First-principles data

Compound & Symmetry & Functional & Result \\
\hline
MgCu$_{2}$SiTe$_{3}$Se & #8 & PBEsol & unit cell volume (16 atoms) 410.9 Å³ \\
tetragonal AgCs$_{2}$Cl$_{4}$ & P4/mmm & r2SCAN+rVV10 & unit cell volume (Z = 1) 259.4 Å³ \\
Ir2CoGe & I4/mcm & r²SCAN & unit cell volume 218.7 Å³; number of formula units Z 4 \\
tetragonal Ba$_{2}$STe & P4/mmm & PBEsol & unit cell volume (4 atoms) 149.2 Å³ \\
CsRbHg3In & R3m & r²SCAN & unit cell volume (hexagonal axes, Z = 3) 612.4 Å³ \\
NiAs-type PtBi & P6$_{3}$/mmc & MACE-MPA-0 (machine-learned potential) & unit cell volume 94.50 Å³; number of formula units Z 2 \\
Rh2Pt4In7Sn & Pm & PET-MAD-S 1.6 (machine-learned potential) & unit cell volume 292.6 Å³; number of atoms in the cell 14 \\
trigonal PtCsO$_{6}$I & P312 & MACE-MPA-0 (machine-learned potential) & unit cell volume (Z = 1) 171.4 Å³; volume per atom 19.04 Å³ \\
cubic NbLaBa$_{2}$O$_{6}$ & Fm$\bar{3}$m & PBE & unit cell volume (40 atoms) 669.9 Å³; volume per atom 16.75 Å³ \\
rhombohedral SnPb & R$\bar{3}$m & PBEsol & unit cell volume (hexagonal axes, Z = 12) 915.1 Å³ \\
rhombohedral Mo$_{4}$N$_{3}$ & R$\bar{3}$m & PET-MAD-S 1.6 (machine-learned potential) & unit cell volume (hexagonal axes, Z = 3) 228.1 Å³ \\
rhombohedral Sn$_{3}$TiS$_{5}$Se$_{3}$ & R3m & MACE-MPA-0 (machine-learned potential) & unit cell volume (hexagonal axes, 36 atoms) 870.6 Å³ \\
rhombohedral V$_{4}$S$_{7}$Se & R3m & PBE & unit cell volume (hexagonal axes) 650.3 Å³; number of formula units Z 3 \\
tetragonal TiCaO$_{3}$ & I4/mcm & r2SCAN+rVV10 & unit cell volume 222.0 Å³; number of atoms in the cell 20 \\
hexagonal NiBaS$_{3}$ & P6$_{3}$/mmc & r²SCAN & unit cell volume (10 atoms) 217.0 Å³ \\
GeAsTe & C2/m & rev-vdW-DF2 & unit cell volume 329.6 Å³; number of formula units Z 4 \\
monoclinic SrGeP$_{2}$O$_{8}$ & C2/m & PBEsol & unit cell volume (24 atoms) 293.0 Å³; volume per atom 12.21 Å³ \\
α-cristobalite SiO2 & P41212 & SevenNet-l3i5 (machine-learned potential) & unit cell volume 184.9 Å³; number of formula units Z 4 \\
orthorhombic Au$_{2}$TaMg & Pmmm & PBEsol & unit cell volume 68.36 Å³; number of formula units Z 1 \\
rhombohedral WMoNb$_{2}$V$_{2}$P$_{6}$ & R3 & MACE-MPA-0 (machine-learned potential) & unit cell volume (hexagonal axes) 519.8 Å³; number of formula units Z 3; volume per atom 14.44 Å³ \\
tetragonal AuPd$_{6}$CoSe$_{4}$S$_{4}$ & P$\bar{4}$ & PBEsol & unit cell volume 287.8 Å³; number of formula units Z 1; volume per atom 17.99 Å³ \\
rhombohedral InBPSb & R3m & LDA & unit cell volume (hexagonal axes) 484.7 Å³; number of formula units Z 6 \\
SrNiCu2 & R3m & r²SCAN & unit cell volume (hexagonal axes, Z = 3) 229.2 Å³ \\
rhombohedral BiSb$_{7}$ & R3m & PBEsol & unit cell volume (hexagonal axes, Z = 3) 736.8 Å³; volume per atom 30.70 Å³ \\